{"compound": "WMoSe4", "space_group": "Pmma", "method": "r²SCAN+D4", "calculated E_P at the smallest direct gap [eV]": 0.23, "calculated energy of the absorption threshold above the fundamental gap [eV]": 0.45}
{"compound": "zinc-blende SnSi", "method": "r²SCAN+rVV10", "calculated E_P at the smallest direct gap [eV]": 17.86}
{"compound": "In3TaTe4", "space_group": "I-43m", "method": "r²SCAN", "calculated E_P at the smallest direct gap [eV]": 0.00}
{"compound": "GeS2 (germanium disulfide)", "space_group": "Cmc21", "system": "gap: HSE06, wavelength: 589, thickness: 500", "method": "r²SCAN", "calculated E_P at the smallest direct gap [eV]": 0.00}
{"compound": "double perovskite Ba2MgMoO6", "system": "gap: G0W0, wavelength: 589, thickness: 500", "method": "r²SCAN", "calculated E_P at the smallest direct gap [eV]": 0.00}
{"compound": "KNbS2", "space_group": "P63/mmc", "method": "r²SCAN+rVV10", "calculated E_P at the smallest direct gap [eV]": 3.00}
{"compound": "Y3HgInCl12", "space_group": "C2/m", "method": "r²SCAN+rVV10", "calculated E_P at the smallest direct gap [eV]": 0.06}
{"compound": "Rb2BiH", "space_group": "Pnma", "method": "r²SCAN", "calculated E_P at the smallest direct gap [eV]": 0.00, "calculated energy of the absorption threshold above the fundamental gap [eV]": 0.19}